With r2SCAN, we obtain for Ba$_{2}$Mg (space group I4/mmm, tetragonal) a net moment of 0.00 μB per atom.
With PBE, we obtain for BaLaTi$_{2}$O$_{6}$ (space group P4/mmm, tetragonal) a density of 6.11 g/cm³, an energy above competing phases of 10 meV/atom, a cohesive energy of 6.72 eV/atom and a states at Fermi level of 0.30 per eV per atom.
With PBEsol+DMFT at 600 K with a fixed double counting, we obtain for YCoNi$_{2}$ (space group R-3m, rhombohedral) (double counting: fixed, kelvin: 600) a magnetic ions' share of the states at the poorer edge of the gap by DMFT, taken as 0 if there is no gap or a wide band sets it of 0.0 %.
With r2SCAN+rVV10, we obtain for In3I2Br (space group P-3m1) a calculated band gap of 1.15 eV.
With PBEsol, we obtain for Hf$_{3}$ZrC$_{4}$ (space group Pm-3m, cubic) a volume of 12.3 Å³ per atom.
Calculations on TiC$_{2}$ (space group P6/mmm, hexagonal) (using the TiB$_{2}$ cell parameters) with PET-OMat-S (machine-learned potential) yield a lowest optical phonon at the zone centre (negative if imaginary) of -615.7 cm⁻¹.
With r2SCAN+U+rVV10, we obtain for SmTbMn2O6 (space group P21/m) a volume of 11.5 Å³ per atom.
Calculations on beta-ZrNBr with r2SCAN+rVV10 yield a calculated excess of a free layer's least direct gap over its band gap of 0.41 eV, a depth of a free layer's highest filled level below the vacuum's of 6.59 eV, a step in the vacuum level across a free layer of 0.00 eV, a calculated excess of a free layer's band gap over the crystal's of 0.21 eV and a net moment of a free layer of 0 μB per nm².
With PET-MAD-S 1.6+D3(BJ) (machine-learned potential), we obtain for MgZnSe$_{2}$ (space group P3m1, trigonal) an elastic constant C44 of 17.25 GPa, a Poisson's ratio (Hill average) of 0.327, a longitudinal speed of sound in a polycrystal of 4.419 km/s, a transverse speed of sound in a polycrystal of 2.239 km/s and an elastic Debye temperature of 258.6 K.
Calculations on BaCO3 (space group R3m) (+1.5% uniaxial strain along [0001]) with HSE06@PBE yield a calculated band gap of 6.45 eV.
Calculations on CaO$_{6}$ (space group Pmm2, orthorhombic) with r2SCAN yield a calculated band gap of 1.41 eV.
With PBEsol+DMFT at 600 K with a fixed double counting, paramagnetic, we obtain for half-Heusler MnRuSb (double counting: fixed, kelvin: 600) a paramagnet's gap by DMFT of 0.0 eV, a paramagnet's largest lasting local moment along one axis by DMFT of 3.5 μB and a largest instantaneous local moment along one axis by DMFT of 3.68 μB.